Calculated properties

Crystal & Symmetry & Functional & Theoretical band gap [eV] \\
\hline
tetragonal Sc2ZrPd & No. 123 & HSE06 & 0.00 \\